Simulation summary

Compound & Space group & Theory & Result & measured \\
\hline
spinel cobalt ferrite & - & r2SCAN+U & saturation magnetisation μ_0M_s 1.08 T & saturation magnetisation = 0.503 T (spinel, 293 K) \\
calcium iron neptunium oxide (CaFe$_2$NpO$_6$) & P1 & r2SCAN+U & saturation magnetisation μ_0M_s 0.091 T & - \\
Li3Ce3USe8 & R-3m & r2SCAN+rVV10 & saturation magnetisation μ_0M_s 0.15 T & - \\
C$_9$H$_8$ClCoN$_3$O$_3$ & Cc & r2SCAN+rVV10 & saturation magnetisation μ_0M_s 0.13 T & - \\
barium zinc phosphide (Ba$_3$ZnP$_3$) & Cmce & r2SCAN+rVV10 & saturation magnetisation μ_0M_s 0.032 T; spin polarization P at the Fermi energy -29 % & - \\
VCs$_2$Br$_2$Cl$_4$ & I4/mmm & r2SCAN+U+rVV10 & saturation magnetisation μ_0M_s 0.043 T & - \\
UBr₂F₂ & C2/m, no. 12 & r2SCAN+rVV10 & saturation magnetisation μ_0M_s 0.18 T & - \\
Sr2CePuO6 & P21/c & DFT-r2SCAN & saturation magnetisation μ_0M_s 0.29 T & - \\
lanthanum indium arsenide (La$_{10}$In$_3$As$_3$) & P$\bar{6}$2m & DFT-r2SCAN & saturation magnetisation μ_0M_s 0.012 T; spin polarization P at the Fermi energy -5 % & - \\
BaPuO3 & Pnma & r2SCAN+U & saturation magnetisation μ_0M_s 0.55 T & - \\
intermetallic Pd$_3$Cu & P6$_3$/mmc & DFT-r2SCAN & saturation magnetisation μ_0M_s 0.082 T; spin polarization P at the Fermi energy -2 % & - \\
manganese nickel germanide (MnNiGe) & P$\bar{6}$2m & DFT-r2SCAN & saturation magnetisation μ_0M_s 1.04 T; spin polarization P at the Fermi energy -13 % & - \\
intermetallic VFeNiIr & Pmmm & DFT-r2SCAN & saturation magnetisation μ_0M_s 0.41 T; spin polarization P at the Fermi energy -65 % & - \\
WO$_5$P & Pna2$_1$ & r2SCAN+U & saturation magnetisation μ_0M_s 0.12 T & - \\
intermetallic Ca$_3$Zn & Cmcm & DFT-r2SCAN & saturation magnetisation μ_0M_s 0.025 T; spin polarization P at the Fermi energy 2 % & - \\
Ba₂EuAlO₅ & P2₁, no. 4 & DFT-r2SCAN & saturation magnetisation μ_0M_s 0.48 T & - \\